Computed values

We ran r²SCAN on the Ca-Rh-Zn compound Ca₈RhZn₂ (C2/m) and found that its unit cell volume (22 atoms) is 668.8 Å³.
When WZ indium(III) phosphide is calculated with GFN1-xTB (tight binding), the unit cell volume is 106.8 Å³, the number of atoms in the cell is 4 and the volume per atom is 26.71 Å³.
We ran PET-MAD-S 1.6 (machine-learned potential) on Ca4ClF7 (Pm) and found that its unit cell volume (12 atoms) is 183.6 Å³.
We ran r2SCAN+U on NiMnIn2O6 (P21/c) and found that its unit cell volume (20 atoms) is 208.2 Å³.
When ReI3 (Pmmn) is calculated with r2SCAN+rVV10, the unit cell volume (16 atoms) is 541.9 Å³.
When TaRe (Pm-3m) is calculated with PBE, the unit cell volume (Z = 1) is 32.82 Å³ and the volume per atom is 16.41 Å³.
We ran MS-B86bl on the Ti-Pt compound TiPt₂ (I4/mmm) and found that its unit cell volume (6 atoms) is 92.48 Å³.
When potassium sodium hydride (KNa₃H₄) (Pm3̄m) is calculated with PET-OMAD-S (machine-learned potential), the unit cell volume is 129.4 Å³, the number of formula units Z is 1 and the volume per atom is 16.18 Å³.
We ran HSE06 on lithium thallium gold fluoride (LiTl₂AuF₆) (I4/mmm) and found that its unit cell volume (20 atoms) is 327.0 Å³ and its volume per atom is 16.35 Å³.
When sodium iron oxide (NaFe₂O₃) (P1̄) is calculated with r²SCAN, the unit cell volume (Z = 2) is 123.5 Å³ and the volume per atom is 10.29 Å³.
We ran r²SCAN on In2AsSb (P3m1) and found that its unit cell volume (4 atoms) is 127.4 Å³ and its volume per atom is 31.85 Å³.
We ran r²SCAN on calcium molybdenum nitride (CaMoN₂) (Pmmn) and found that its unit cell volume is 102.2 Å³, its number of atoms in the cell is 8 and its volume per atom is 12.78 Å³.
When La2TeI2 (R-3m) is calculated with r2SCAN+D3, the unit cell volume (hexagonal axes) is 581.1 Å³ and the number of atoms in the cell is 15.
When indium gallium nitride (InGaN₂) (Pmc2₁) is calculated with HSE06, the unit cell volume is 106.2 Å³ and the number of formula units Z is 2.
When the Ta-Ni compound Ta₃Ni (Pm3̄n) is calculated with r2SCAN+rVV10, the unit cell volume is 128.7 Å³, the number of atoms in the cell is 8 and the volume per atom is 16.09 Å³.
We ran r²SCAN on GeTa16Mo8Se47 (Cm) and found that its unit cell volume is 3276 Å³ and its number of atoms in the cell is 144.
When the Ru-Cu-Pd compound RuCu₆Pd₂ (Immm) is calculated with r²SCAN, the unit cell volume (Z = 2) is 226.2 Å³.
When Zr₃S₂Se₂Te₂ (P3̄m1) is calculated with rev-vdW-DF2, the unit cell volume (Z = 1) is 232.8 Å³.
We ran r2SCAN+rVV10 on sodium neodymium selenide (NaNdSe₂) (R3̄m) and found that its unit cell volume (hexagonal axes) is 322.6 Å³ and its number of formula units Z is 3.
We ran r²SCAN on CuAlGeSe₄ (I4̄) and found that its unit cell volume (Z = 2) is 327.9 Å³.
We ran r²SCAN on rubidium potassium calcium fluoride (RbKCa₂F₆) (Fm3̄m) and found that its unit cell volume is 701.7 Å³ and its number of formula units Z is 4.
We ran HSE06 on Cd2Si2AsSb3 (C2) and found that its unit cell volume is 456.8 Å³ and its number of formula units Z is 2.
We ran rev-vdW-DF2 on PbTiCSn (P3m1) and found that its unit cell volume is 256.0 Å³ and its number of formula units Z is 3.
We ran r²SCAN on yttrium beryllium oxide (Y₂Be₄O₇) (P4̄) and found that its unit cell volume (Z = 1) is 133.1 Å³.